Computed values

| crystal | symmetry | system | method | result |
|---|---|---|---|---|
| C9H10N2OS | P21 | - | r2SCAN+rVV10 | DOS effective mass md* of the conduction band 4.5 m₀; conduction-band effective DOS at 300 K 2.4e+20 cm⁻³; CB1–CB2 separation 0.32 eV; mh 6.2 m₀; density of states effective mass of holes 6.2 m₀; effective density of states in the valence band at 300 K 3.9e+20 cm⁻³ |
| AgAl11O17 | Ama2 | - | r²SCAN | Bader volume averaged over Ag sites 24.8 Å³; Bader volume averaged over Al sites 3.3 Å³; Bader volume averaged over O sites 14.1 Å³ |
| FrEuPS4 | P21/m, #11 | - | r2SCAN+rVV10 | mean atomic volume 27.5 Å3/atom |
| MgRh2Cu | P4/mmm | - | r²SCAN | Rh 4d PDOS at EF (states/eV/Rh atom) 1.02; Cu 3d PDOS at EF (states/eV/Cu atom) 0.35 |
| BaAgP | P63/mmc, #194 | at 300 K | r2SCAN+rVV10 | third-order force as a percentage of the second-order force for classical thermal displacements 21; 4ph percentage of the scattering rate of heat-carrying modes 13; percentage of κ_lat carried by phonon coherences 2 |
| LuCu2 | Imma, #74 | - | r²SCAN | elastic constant C44 18.3 GPa; elastic constant C55 33.7 GPa; elastic constant C66 15.1 GPa |
| TiMo2SiC4 | P3m1, #156 | neutral O interstitial, 32-atom cell, from the pure elements | r2SCAN+D3(BJ)-ATM | E_f -1.52 eV |
| Fr5O6At | C2/m | - | r2SCAN+rVV10 | nearest-neighbour O–At distance 2.02 Å; nearest-neighbour Fr–O distance 2.96 Å |